Y₃GaS₆ (space group Cmc2₁) was studied in DFT-r2SCAN, where its static relative permittivity εr screening a point charge equals 12.8.